DFT results

In2SnMoO8 [Cmmm] was studied in r²SCAN, where its field gradient Vzz (Mo) equals 8.77 ×10²¹ V/m², its field gradient's asymmetry (Mo) equals 0.40, its quadrupole coupling size (Mo) equals 4.67 MHz and its highest NQR line (Mo) equals 1.36 MHz.
Na₂TiV₂Se₆ [No. 2] was studied in r²SCAN, where its field gradient Vzz (Ti) equals 2.82 ×10²¹ V/m², its field gradient's asymmetry (Ti) equals 0.38, its quadrupole coupling size (Ti) equals 16.8 MHz and its highest NQR line (Ti) equals 3.55 MHz.